{"compound": "CCsEr6I12", "space_group": "R-3, no. 148", "system": "at 600 K", "method": "r2SCAN+rVV10", "ω at 50% κ_ph accumulation (100 nm grains) [cm-1]": 21, "ω at 90% κ_ph accumulation (100 nm grains) [cm-1]": 62}
{"compound": "melilite-type Ba2MnO7Si2", "system": "at 600 K", "method": "r2SCAN+U", "upper cut-off frequency enclosing 50% of the integrated spectral thermal conductivity κ(ω) [cm-1]": 42, "upper cut-off frequency enclosing 90% of the integrated spectral thermal conductivity κ(ω) [cm-1]": 222}
{"compound": "film of Ga2AsP(100) [zincblende (110)] on CuInSe2(110)", "method": "r2SCAN+rVV10 with HSE06 band edges", "remark": "not checked against measurements", "valence band offset (film relative to the substrate) [eV]": 0.05, "conduction band offset (film relative to the substrate) [eV]": 1.06}
{"compound": "Heusler Co2GaMn", "space_group": "Fm-3m, no. 225", "system": "+2% biaxial strain in the (111) plane, other dimensions held", "measured": "unstrained Co2GaMn (cubic Heusler, Fm-3m): saturation moment per atom = 1.01 μB", "method": "PBEsol", "total magnetic moment per atom [μB per atom]": 1.0}
{"compound": "CuGaO4Rh", "space_group": "P4122, no. 91", "method": "r2SCAN+U", "occupation n_3d per Cu atom": 9.3, "VBM-referenced center of mass of the occupied Cu 3d partial DOS [eV]": -3.92, "occupation n_4s per Ga atom": 0.5, "VBM-referenced center of mass of the occupied Ga 4s partial DOS [eV]": -6.82, "occupation n_4p per Ga atom": 0.7, "VBM-referenced center of mass of the occupied Ga 4p partial DOS [eV]": -5.57}
{"compound": "ISe2Tl5", "space_group": "I4/mcm, no. 140", "method": "r2SCAN+rVV10", "in-plane (ab) hole effective mass [m0]": 0.51, "hole effective mass along the c axis [m0]": 0.23}
{"compound": "BSb2Sc4", "space_group": "I4/mmm, no. 139", "system": "-1% biaxial strain in the (100) plane", "method": "PBEsol", "near-Fermi-level density of states (DOS, window half-width ≈ 0.2 eV) [states/eV per atom]": 0.671, "energy relative to the unstrained structure [meV atom⁻¹]": 2.851, "average in-plane normal stress (+ tensile, − compressive) [GPa]": -2.154}
{"compound": "CuAu-ordered Ga2SbAs", "space_group": "P-4m2", "method": "r2SCAN+rVV10", "shear modulus G [GPa]": 39.9, "tensile modulus [GPa]": 99.1, "Poisson's ratio (μ)": 0.24, "crystal density [g/cc]": 5.49, "bulk modulus under hydrostatic loading [GPa]": 63.7, "A^U": 0.42}
{"compound": "Ag2Al2Cu3", "space_group": "C2/m, no. 12", "system": "-1% uniaxial strain along [001]", "method": "PET-MAD-S 1.6 (machine-learned potential)", "energy relative to the unstrained structure [meV atom⁻¹]": 0.246, "stress along the uniaxial loading direction (positive for tension) [GPa]": -0.547}
{"compound": "C4H12Cl3N4O2Rh", "space_group": "P-1", "method": "r2SCAN+rVV10", "E_hull [meV atom⁻¹]": 253, "E_coh [eV atom⁻¹]": 4.00, "crystal density [g/cc]": 2.03}
{"compound": "NOSb", "space_group": "Cc, no. 9", "system": "+1% biaxial strain in the (001) plane, other dimensions held", "method": "r2SCAN", "calculated band gap [eV]": 1.8}
{"compound": "CrO6Pu", "space_group": "C2, no. 5", "method": "r2SCAN+rVV10 shifted to the HSE06 gap", "n(589 nm) at 37° from c": 1.98, "n (λ = 589 nm, E at 32° to a)": 2.38, "refractive index at 589 nm for light polarized along b": 2.49}
{"compound": "Ga10Os3Tm2", "space_group": "P4/mbm, no. 127", "method": "r2SCAN", "optical reflectivity R at 450 nm [%]": 46, "optical reflectivity R at 550 nm [%]": 46, "optical reflectivity R at 633 nm [%]": 45, "optical reflectivity R at 650 nm [%]": 45}
{"compound": "Mg2HfIr2Ag", "space_group": "P-3m1", "method": "r2SCAN", "resistivity ρ at 300 K [micro-ohm cm]": 18}
{"compound": "diaspore (aluminum oxyhydroxide)", "method": "LDA", "c33 [GPa]": 308, "c44 [GPa]": 99.7, "c66 [GPa]": 137}
{"compound": "B2BiHf3", "space_group": "P63/mmc, no. 194", "method": "r2SCAN", "imaginary dielectric function ε_2 (interband only) at 0.5 eV": 28, "imaginary dielectric function ε_2 (interband only) at 0.75 eV": 28, "imaginary dielectric function ε_2 (interband only) at 1 eV": 35, "imaginary dielectric function ε_2 (interband only) at 1.25 eV": 34, "imaginary dielectric function ε_2 (interband only) at 1.5 eV": 31, "imaginary dielectric function ε_2 (interband only) at 2 eV": 21}
{"compound": "NaP2S6V", "space_group": "Fdd2, no. 43", "method": "r2SCAN", "calculated band gap [eV]": 0.7}
{"compound": "O8Sr2Ti3", "space_group": "C2/m, no. 12", "system": "Nb_{Ti} center, site 4h at 0 0.27 0.5", "method": "r2SCAN with HSE06 band edges", "remark": "further charges may be stable", "full width at half maximum of the emission band at 300 K for hole capture at charge 0 [eV]": 0.65}
{"compound": "amorphous O-Al-Si (25 at.% Al and 12.5 at.% Si, balance O)", "system": "H_{i} center", "method": "HSE06", "remark": "this method failed its lab check; a learned potential made the glass; HSE06 spreads holes too much in silica", "SD of the (+1/0) level above E_V over sites [eV]": 0.54, "SD of the (0/-1) level above E_V over sites [eV]": 0.43, "SD of the (+1/-1) level above E_V over sites [eV]": 0.30}
{"compound": "Mg7Sr2", "space_group": "R-3m, no. 166", "method": "r2SCAN", "imaginary dielectric function ε_2 (interband only) at 3 eV": 5.5, "imaginary dielectric function ε_2 (interband only) at 5 eV": 1.4}
{"compound": "4H-germanium", "system": "(10-11) facet, 10.9 Å film, hydrogen-capped", "method": "vdW-DF2", "calculated band gap [eV]": 0.6}
{"compound": "AlSc6Te2", "space_group": "P-62m, no. 189", "method": "r2SCAN", "Re ε_r at 633 nm wavelength": -1.5, "imaginary dielectric function ε_2(633 nm)": 16}
{"compound": "F6Mn3O", "space_group": "P1, no. 1", "method": "r2SCAN+U shifted to the HSE06 gap", "n(589 nm) at 55° from c": 1.92, "n (λ = 589 nm, E at 30° to a)": 2.15, "index of refraction at 33° to the b-axis for a wavelength of 589 nm": 2.34}
{"compound": "AsKSn", "space_group": "P63mc, no. 186", "system": "119Sn Mössbauer spectrum", "method": "r2SCAN+rVV10", "isomer shift at Sn nuclei (CaSnO3 or SnO2 standard) [mm/s]": 2.36, "QS(Sn) [mm/s]": 1.40, "V_zz(Sn) [×10²¹ V/m²]": -16.9, "electric field gradient asymmetry η at the tin nucleus": 0.00}
{"compound": "Ca2MgSe4Y", "space_group": "P2/m, no. 10", "method": "r2SCAN", "elastic modulus c44 [GPa]": 48.1, "elastic modulus c55 [GPa]": 46.2, "elastic modulus c66 [GPa]": 39.0, "elastic modulus c15 [GPa]": -10.3, "elastic modulus c25 [GPa]": 11.6, "elastic modulus c35 [GPa]": 1.6}
{"compound": "bismuth oxytelluride", "space_group": "I4/mmm, no. 139", "system": "+1% uniaxial strain along [001]", "method": "r2SCAN", "volume per atom [Å³/atom]": 20}
{"compound": "Be2O7Sb2", "space_group": "P-1, no. 2", "method": "r2SCAN", "total magnetic moment per atom [μB per atom]": 0.0}
{"compound": "As4Pd3Sr2Zn", "space_group": "P-4m2, no. 115", "method": "r2SCAN", "absorption cross section per particle volume (C_abs/V) for a small sphere immersed in water, 400 to 700 nm [μm²/μm³]": 24, "absorption cross section per particle volume (C_abs/V) for a small sphere immersed in water, 700 to 1350 nm [μm²/μm³]": 7.8}
{"compound": "Cu2NiSr", "space_group": "R-3m, no. 166", "method": "r2SCAN", "d_NN(Ni–Cu) [Å]": 2.40, "d_NN(Sr–Cu) [Å]": 2.94}
{"compound": "CuCdAlS3", "space_group": "C2221", "system": "carriers: holes", "method": "HSE06 with spin-orbit coupling where it matters, averaged at 300 K, over all directions", "HSE06 mean hole effective mass m_h* [m0]": 1.95}
{"compound": "C30H32N2O2", "space_group": "P-1, no. 2", "system": "at 1 GPa", "method": "PET-MAD-S 1.6+D3(BJ) (machine-learned potential)", "remark": "without LO-TO splitting", "highest-frequency Γ mode without LO–TO splitting [cm-1]": 3187}
{"compound": "CrFO4S", "space_group": "P-1, no. 2", "method": "r2SCAN+U and HSE06", "ion-clamped dielectric constant": 2.94, "ionic dielectric constant ε_ion": 3.27, "real part of the refractive index": 1.72, "optical anisotropy Δn": 0.077, "sub-bandgap reflectance": 0.069, "electronic polarisability [Å³ per formula unit]": 7.69}